At the r2SCAN+rVV10 level, Ca₄Ni₃Bi₈ (P-4m2) shows a volume per atom of 26.3 Å³/atom.
At the r2SCAN level, NiPt₂Sn₄ (C2/m) shows a volume per atom of 20.6 Å³/atom.
According to HSE03, MgLaRhGe₂ (I-4m2) has a volume per atom of 19.7 Å³/atom.
According to r2SCAN, CaLa₄Y₃S₈ (R-3m) has a volume per atom of 23.4 Å³/atom.
At the r2SCAN level, Sc2Se (P-3m1) shows a volume per atom of 22.7 Å³/atom.
At the SevenNet-l3i5 (machine-learned potential) level, Ba2HfO4 (Pbam) shows a volume per atom of 17.3 Å³/atom.
At the HSE06 level, Ti₂ZnGe (P4/mmm) shows a volume per atom of 15.2 Å³/atom.
At the r2SCAN level, LuNi₂Be₃ (P6/mmm) shows a volume per atom of 11.7 Å³/atom.
At the PBEsol level, MoFeIrPb (R3m) shows a volume per atom of 15.8 Å³/atom.
At the r2SCAN level, Ra2LaOsO6 (Fm-3m) (remark: not the ground state) shows a volume per atom of 16.3 Å³/atom.
At the BEEF-vdW level, Ba2PtHgN (P4/mmm) shows a volume per atom of 27.5 Å³/atom.
According to r2SCAN+rVV10, Ba3ScInN4 (P21/m) has a volume per atom of 22.4 Å³/atom.
According to r2SCAN+U, Na5Mg3Sb2O10 (P1) has a volume per atom of 11.4 Å³/atom.
At the r2SCAN level, Y₃Al₂ (P4/mbm) shows a volume per atom of 26.9 Å³/atom.
According to AM05, beta-PtO2 (Pnnm) (-1.5% uniaxial strain along [001]) has a volume per atom of 10.8 Å³/atom.
At the r2SCAN level, EuRh₂Ge₂ (I4/mmm) shows a volume per atom of 18.4 Å³/atom.